First-principles data

A substitutional Nb impurity at the Zr site in orthorhombic Zr2WO4(PO4)2 [#60] was studied in r2SCAN with HSE06 band edges (remark: further charges may be stable), where its zero-phonon energy for hole capture at a centre of charge 0 equals 3.71 eV, its relaxation energy for hole capture in charge state 0 equals 0.84 eV, its average vibrational quantum for hole capture by a center of charge 0 equals 107 meV, its lower limit of the Huang-Rhys parameter for hole capture at q = 0 equals 7.9 and its photoluminescence peak energy for radiative recombination of a valence-band hole with the defect in charge state 0 equals 2.87 eV.
Within r2SCAN with HSE06 band edges, F on O's site in Li3BO3 [P21/c] (site 4e at 0.47 0.14 0.4) is found to have a zero-phonon energy for hole capture at a centre of charge -1 of 5.00 eV, a relaxation energy for hole capture in charge state -1 of 2.51 eV, an average vibrational quantum for hole capture by a center of charge -1 of 85 meV, a lower limit of the Huang-Rhys parameter for hole capture at q = -1 of 29.5, a classical activation barrier to radiationless hole capture at a centre of charge -1 of 0.62 eV and a photoluminescence peak energy for radiative recombination of a valence-band hole with the defect in charge state -1 of 2.49 eV.
Within r2SCAN with HSE06 band edges, a substitutional N impurity at the O site in tetragonal DyBi2O4I [#123] is found to have a no-phonon line energy for electron trapping by the defect in charge state 0 of 1.25 eV, a reorganization energy for electron capture by the q = 0 defect of 0.86 eV, a mean energy of the phonons coupled to electron capture by a center of charge 0 of 38 meV, a lower bound on the Huang–Rhys factor S for electron capture in charge state 0 of 22.8 and a classical barrier for nonradiative electron capture in the 0 charge state of 0.04 eV.
Within r2SCAN+rVV10 with HSE06 band edges, an As self-interstitial in triclinic K3AlAs2 [#2] (remark: further charges may be stable) is found to have a no-phonon line energy for electron trapping by the defect in charge state 0 of 0.54 eV, a reorganization energy for electron capture by the q = 0 defect of 0.33 eV, a mean energy of the phonons coupled to electron capture by a center of charge 0 of 28 meV, a lower bound on the Huang–Rhys factor S for electron capture in charge state 0 of 12.0 and a classical barrier for nonradiative electron capture in the 0 charge state of 0.03 eV.
Within r2SCAN with HSE06 band edges, a Bi self-interstitial in eulytine-type Bi4Ge3O12 is found to have a no-phonon line energy for electron trapping by the defect in charge state +2 of 2.52 eV, a reorganization energy for electron capture by the q = +2 defect of 1.41 eV, a luminescence peak if a centre of charge +2 captures an electron radiatively of 1.11 eV and an emission FWHM at 300 K for electron capture in charge state +2 of 0.66 eV.
A substitutional W impurity at the Pb site in rhombohedral Pb2ZrTiO6 [#160] (3a site at (0, 0, 0.5)) was studied in DD-RSH-CAM, where its zero-phonon energy for hole capture at a centre of charge +3 equals 2.42 eV, its relaxation energy for hole capture in charge state +3 equals 1.10 eV, its average vibrational quantum for hole capture by a center of charge +3 equals 74 meV, its lower limit of the Huang-Rhys parameter for hole capture at q = +3 equals 14.8, its classical activation barrier to radiationless hole capture at a centre of charge +3 equals 0.39 eV and its photoluminescence peak energy for radiative recombination of a valence-band hole with the defect in charge state +3 equals 1.32 eV.
Within DD-RSH-CAM, Nb on Ga's site in ZnInGaO4 [R3m] (remark: further charges may be stable) is found to have a zero-phonon energy for hole capture at a centre of charge +1 of 3.80 eV, a relaxation energy for hole capture in charge state +1 of 1.05 eV, an average vibrational quantum for hole capture by a center of charge +1 of 82 meV, a lower limit of the Huang-Rhys parameter for hole capture at q = +1 of 12.7, a classical activation barrier to radiationless hole capture at a centre of charge +1 of 1.80 eV and a photoluminescence peak energy for radiative recombination of a valence-band hole with the defect in charge state +1 of 2.75 eV.
Cl on O's site in BaTe4O9 [C2/c] (site 8f at 0.11 0.26 0.43) was studied in r2SCAN with HSE06 band edges, where its zero-phonon energy for hole capture at a centre of charge -1 equals 2.23 eV, its relaxation energy for hole capture in charge state -1 equals 1.00 eV, its average vibrational quantum for hole capture by a center of charge -1 equals 44 meV, its classical activation barrier to radiationless hole capture at a centre of charge -1 equals 0.38 eV, its photoluminescence peak energy for radiative recombination of a valence-band hole with the defect in charge state -1 equals 1.23 eV and its emission bandwidth at 300 K for hole capture by a center of charge -1 equals 0.59 eV.
Within r2SCAN with HSE06 band edges, Y on the Ba site in monoclinic BaY4Si5O17 [#11] is found to have a zero-phonon energy for hole capture at a centre of charge 0 of 5.73 eV, a relaxation energy for hole capture in charge state 0 of 0.90 eV, an average vibrational quantum for hole capture by a center of charge 0 of 71 meV, a lower limit of the Huang-Rhys parameter for hole capture at q = 0 of 12.7, a classical activation barrier to radiationless hole capture at a centre of charge 0 of 6.45 eV and a photoluminescence peak energy for radiative recombination of a valence-band hole with the defect in charge state 0 of 4.83 eV.
A Bi monovacancy in orthorhombic Ba2CaBi2 [#36] (4a site at (0, 0.18, 0.74)) was studied in r2SCAN+rVV10 with HSE06 band edges, where its no-phonon line energy for electron trapping by the defect in charge state +2 equals 0.84 eV, its reorganization energy for electron capture by the q = +2 defect equals 0.22 eV, its mean energy of the phonons coupled to electron capture by a center of charge +2 equals 13 meV, its lower bound on the Huang–Rhys factor S for electron capture in charge state +2 equals 16.9, its classical barrier for nonradiative electron capture in the +2 charge state equals 0.43 eV and its luminescence peak if a centre of charge +2 captures an electron radiatively equals 0.62 eV.
Within r2SCAN+rVV10 with HSE06 band edges, Sn on Se's site in alpha-SnSe [Pnma] (remark: further charges may be stable) is found to have a no-phonon line energy for electron trapping by the defect in charge state +4 of 0.57 eV, a reorganization energy for electron capture by the q = +4 defect of 0.16 eV, a mean energy of the phonons coupled to electron capture by a center of charge +4 of 12 meV, a lower bound on the Huang–Rhys factor S for electron capture in charge state +4 of 13.4, a classical barrier for nonradiative electron capture in the +4 charge state of 0.26 eV and a luminescence peak if a centre of charge +4 captures an electron radiatively of 0.41 eV.
Within r2SCAN+rVV10 with HSE06 band edges, a Se self-interstitial in cubic CdSc2Se4 [#227] is found to have a no-phonon line energy for electron trapping by the defect in charge state +1 of 1.15 eV, a reorganization energy for electron capture by the q = +1 defect of 0.24 eV, a mean energy of the phonons coupled to electron capture by a center of charge +1 of 26 meV, a lower bound on the Huang–Rhys factor S for electron capture in charge state +1 of 9.0, a classical barrier for nonradiative electron capture in the +1 charge state of 0.89 eV and a luminescence peak if a centre of charge +1 captures an electron radiatively of 0.91 eV.
A substitutional O impurity at the Te site in cubic RuTe2 was studied in r2SCAN with HSE06 band edges (remark: further charges may be stable), where its no-phonon line energy for electron trapping by the defect in charge state +2 equals 0.38 eV, its reorganization energy for electron capture by the q = +2 defect equals 0.21 eV, its mean energy of the phonons coupled to electron capture by a center of charge +2 equals 27 meV, its lower bound on the Huang–Rhys factor S for electron capture in charge state +2 equals 7.6 and its classical barrier for nonradiative electron capture in the +2 charge state equals 0.04 eV.
A substitutional C impurity at the N site in cubic Zn4P6ON12 [#217] was studied in r2SCAN with HSE06 band edges, where its zero-phonon energy for hole capture at a centre of charge -1 equals 2.47 eV, its relaxation energy for hole capture in charge state -1 equals 0.73 eV, its average vibrational quantum for hole capture by a center of charge -1 equals 97 meV, its lower limit of the Huang-Rhys parameter for hole capture at q = -1 equals 7.6, its classical activation barrier to radiationless hole capture at a centre of charge -1 equals 1.03 eV and its photoluminescence peak energy for radiative recombination of a valence-band hole with the defect in charge state -1 equals 1.74 eV.
Within r2SCAN with HSE06 band edges, a substitutional Ta impurity at the Mo site in tetragonal BaMoO4 (remark: further charges may be stable) is found to have a no-phonon line energy for electron trapping by the defect in charge state 0 of 3.79 eV, a reorganization energy for electron capture by the q = 0 defect of 1.02 eV, a mean energy of the phonons coupled to electron capture by a center of charge 0 of 51 meV, a lower bound on the Huang–Rhys factor S for electron capture in charge state 0 of 20.1, a classical barrier for nonradiative electron capture in the 0 charge state of 1.87 eV and a luminescence peak if a centre of charge 0 captures an electron radiatively of 2.76 eV.
A substitutional Mn impurity at the Mg site in monoclinic CaMgSi2O6 [#15] was studied in r2SCAN with HSE06 band edges (remark: further charges may be stable; Its formation energy is below zero at every Fermi level, so either the crystal takes up this defect in bulk, or a competing phase that would limit it isn't listed), where its no-phonon line energy for electron trapping by the defect in charge state +1 equals 3.98 eV, its reorganization energy for electron capture by the q = +1 defect equals 1.44 eV, its mean energy of the phonons coupled to electron capture by a center of charge +1 equals 77 meV, its lower bound on the Huang–Rhys factor S for electron capture in charge state +1 equals 18.6, its classical barrier for nonradiative electron capture in the +1 charge state equals 1.12 eV and its luminescence peak if a centre of charge +1 captures an electron radiatively equals 2.54 eV.
A substitutional N impurity at the Se site in monoclinic CsTeSe3 [#14] (on the 4e position, fractional coordinates 0.12, 0.6, 0.47) was studied in r2SCAN+rVV10 with HSE06 band edges (remark: further charges may be stable), where its no-phonon line energy for electron trapping by the defect in charge state 0 equals 1.08 eV, its reorganization energy for electron capture by the q = 0 defect equals 0.50 eV, its mean energy of the phonons coupled to electron capture by a center of charge 0 equals 26 meV, its lower bound on the Huang–Rhys factor S for electron capture in charge state 0 equals 19.5, its classical barrier for nonradiative electron capture in the 0 charge state equals 0.17 eV and its luminescence peak if a centre of charge 0 captures an electron radiatively equals 0.58 eV.
Within r2SCAN with HSE06 band edges, a Bi self-interstitial in monoclinic CaBi2O4 [#12] (remark: further charges may be stable) is found to have a zero-phonon energy for hole capture at a centre of charge -1 of 2.27 eV, a relaxation energy for hole capture in charge state -1 of 0.58 eV, an average vibrational quantum for hole capture by a center of charge -1 of 43 meV, a lower limit of the Huang-Rhys parameter for hole capture at q = -1 of 13.6, a classical activation barrier to radiationless hole capture at a centre of charge -1 of 1.23 eV and a photoluminescence peak energy for radiative recombination of a valence-band hole with the defect in charge state -1 of 1.69 eV.
A substitutional Si impurity at the Ga site in monoclinic RbGaCr2O8 [#12] was studied in r2SCAN with HSE06 band edges (remark: further charges may be stable), where its zero-phonon energy for hole capture at a centre of charge 0 equals 2.52 eV, its relaxation energy for hole capture in charge state 0 equals 0.73 eV, its average vibrational quantum for hole capture by a center of charge 0 equals 94 meV, its lower limit of the Huang-Rhys parameter for hole capture at q = 0 equals 7.7, its classical activation barrier to radiationless hole capture at a centre of charge 0 equals 1.10 eV and its photoluminescence peak energy for radiative recombination of a valence-band hole with the defect in charge state 0 equals 1.79 eV.
A Ca monovacancy in orthorhombic CaZr2TeO8 [#65] was studied in r2SCAN with HSE06 band edges (remark: further charges may be stable), where its no-phonon line energy for electron trapping by the defect in charge state -1 equals 2.55 eV, its reorganization energy for electron capture by the q = -1 defect equals 1.58 eV, its mean energy of the phonons coupled to electron capture by a center of charge -1 equals 56 meV, its lower bound on the Huang–Rhys factor S for electron capture in charge state -1 equals 28.4, its classical barrier for nonradiative electron capture in the -1 charge state equals 0.15 eV and its luminescence peak if a centre of charge -1 captures an electron radiatively equals 0.97 eV.
Li on Zn's site in ZnBe3Se4 [P-43m] was studied in r2SCAN with HSE06 band edges (remark: further charges may be stable), where its no-phonon line energy for electron trapping by the defect in charge state 0 equals 3.35 eV, its reorganization energy for electron capture by the q = 0 defect equals 0.44 eV, its mean energy of the phonons coupled to electron capture by a center of charge 0 equals 49 meV, its lower bound on the Huang–Rhys factor S for electron capture in charge state 0 equals 9.0, its classical barrier for nonradiative electron capture in the 0 charge state equals 4.79 eV and its luminescence peak if a centre of charge 0 captures an electron radiatively equals 2.91 eV.
Within r2SCAN with HSE06 band edges, Ca on the Zn site in tetragonal Ca2ZnN2 [#139] is found to have a no-phonon line energy for electron trapping by the defect in charge state +1 of 1.30 eV, a reorganization energy for electron capture by the q = +1 defect of 0.27 eV, a mean energy of the phonons coupled to electron capture by a center of charge +1 of 51 meV, a lower bound on the Huang–Rhys factor S for electron capture in charge state +1 of 5.3, a classical barrier for nonradiative electron capture in the +1 charge state of 1.00 eV and a luminescence peak if a centre of charge +1 captures an electron radiatively of 1.04 eV.
Sb on Al's site in Ga7AlSb8 [F-43m] was studied in r2SCAN+rVV10 with HSE06 band edges (remark: further charges may be stable), where its no-phonon line energy for electron trapping by the defect in charge state +2 equals 0.58 eV, its reorganization energy for electron capture by the q = +2 defect equals 0.10 eV, its mean energy of the phonons coupled to electron capture by a center of charge +2 equals 17 meV, its lower bound on the Huang–Rhys factor S for electron capture in charge state +2 equals 6.0, its classical barrier for nonradiative electron capture in the +2 charge state equals 0.60 eV and its luminescence peak if a centre of charge +2 captures an electron radiatively equals 0.49 eV.
A Mg self-interstitial in rhombohedral CaMg3(CO3)4 [#155] was studied in r2SCAN with HSE06 band edges (remark: further charges may be stable), where its zero-phonon energy for hole capture at a centre of charge +1 equals 4.34 eV, its relaxation energy for hole capture in charge state +1 equals 2.58 eV, its average vibrational quantum for hole capture by a center of charge +1 equals 93 meV, its lower limit of the Huang-Rhys parameter for hole capture at q = +1 equals 27.8, its classical activation barrier to radiationless hole capture at a centre of charge +1 equals 0.30 eV and its photoluminescence peak energy for radiative recombination of a valence-band hole with the defect in charge state +1 equals 1.77 eV.
A substitutional Te impurity at the Sb site in orthorhombic Ag2BiSbSe4 [#74] was studied in r2SCAN with HSE06 band edges (remark: further charges may be stable), where its zero-phonon energy for hole capture at a centre of charge 0 equals 0.41 eV, its relaxation energy for hole capture in charge state 0 equals 0.15 eV, its average vibrational quantum for hole capture by a center of charge 0 equals 12 meV, its lower limit of the Huang-Rhys parameter for hole capture at q = 0 equals 12.9, its classical activation barrier to radiationless hole capture at a centre of charge 0 equals 0.11 eV and its photoluminescence peak energy for radiative recombination of a valence-band hole with the defect in charge state 0 equals 0.26 eV.
Within r2SCAN+rVV10 with HSE06 band edges, a Cu monovacancy in orthorhombic CuC2N3 [#63] is found to have a no-phonon line energy for electron trapping by the defect in charge state 0 of 2.01 eV, a reorganization energy for electron capture by the q = 0 defect of 0.28 eV, a mean energy of the phonons coupled to electron capture by a center of charge 0 of 108 meV, a classical barrier for nonradiative electron capture in the 0 charge state of 2.73 eV, a luminescence peak if a centre of charge 0 captures an electron radiatively of 1.74 eV and an emission FWHM at 300 K for electron capture in charge state 0 of 0.41 eV.
Within r2SCAN with HSE06 band edges, a substitutional N impurity at the S site in rhombohedral Au3SbS3 [#161] is found to have a no-phonon line energy for electron trapping by the defect in charge state 0 of 1.19 eV, a reorganization energy for electron capture by the q = 0 defect of 0.21 eV, a mean energy of the phonons coupled to electron capture by a center of charge 0 of 44 meV, a classical barrier for nonradiative electron capture in the 0 charge state of 1.13 eV, a luminescence peak if a centre of charge 0 captures an electron radiatively of 0.98 eV and an emission FWHM at 300 K for electron capture in charge state 0 of 0.27 eV.
Nb on Hf's site in 1T-HfS2 [P-3m1] was studied in r2SCAN+rVV10 with HSE06 band edges, where its zero-phonon energy for hole capture at a centre of charge 0 equals 1.06 eV, its relaxation energy for hole capture in charge state 0 equals 0.32 eV, its average vibrational quantum for hole capture by a center of charge 0 equals 34 meV, its lower limit of the Huang-Rhys parameter for hole capture at q = 0 equals 9.3, its classical activation barrier to radiationless hole capture at a centre of charge 0 equals 0.43 eV and its photoluminescence peak energy for radiative recombination of a valence-band hole with the defect in charge state 0 equals 0.74 eV.
Within r2SCAN with HSE06 band edges, a Ba monovacancy in monoclinic Ba2Ca(BO3)2 [#12] (remark: further charges may be stable) is found to have a no-phonon line energy for electron trapping by the defect in charge state -1 of 4.22 eV, a reorganization energy for electron capture by the q = -1 defect of 1.09 eV, a mean energy of the phonons coupled to electron capture by a center of charge -1 of 81 meV, a lower bound on the Huang–Rhys factor S for electron capture in charge state -1 of 13.5, a classical barrier for nonradiative electron capture in the -1 charge state of 2.24 eV and a luminescence peak if a centre of charge -1 captures an electron radiatively of 3.12 eV.
A substitutional Zr impurity at the Y site in tetragonal YVO4 [#141] was studied in hybrid DFT (HSE06) (remark: further charges may be stable), where its zero-phonon energy for hole capture at a centre of charge 0 equals 3.65 eV, its relaxation energy for hole capture in charge state 0 equals 1.11 eV, its average vibrational quantum for hole capture by a center of charge 0 equals 83 meV, its lower limit of the Huang-Rhys parameter for hole capture at q = 0 equals 13.4, its classical activation barrier to radiationless hole capture at a centre of charge 0 equals 1.44 eV and its photoluminescence peak energy for radiative recombination of a valence-band hole with the defect in charge state 0 equals 2.54 eV.
Within r2SCAN+rVV10 with HSE06 band edges, an I monovacancy in alpha-BeI2 [#72] is found to have a zero-phonon energy for hole capture at a centre of charge 0 of 2.41 eV, a relaxation energy for hole capture in charge state 0 of 1.58 eV, an average vibrational quantum for hole capture by a center of charge 0 of 40 meV, a lower limit of the Huang-Rhys parameter for hole capture at q = 0 of 39.8, a classical activation barrier to radiationless hole capture at a centre of charge 0 of 0.11 eV and a photoluminescence peak energy for radiative recombination of a valence-band hole with the defect in charge state 0 of 0.84 eV.
Within r2SCAN+rVV10 with HSE06 band edges, a substitutional F impurity at the S site in 3R-MoSeS [#160] is found to have a zero-phonon energy for hole capture at a centre of charge 0 of 0.78 eV, a relaxation energy for hole capture in charge state 0 of 0.35 eV, an average vibrational quantum for hole capture by a center of charge 0 of 22 meV, a lower limit of the Huang-Rhys parameter for hole capture at q = 0 of 16.0, a classical activation barrier to radiationless hole capture at a centre of charge 0 of 0.14 eV and a photoluminescence peak energy for radiative recombination of a valence-band hole with the defect in charge state 0 of 0.44 eV.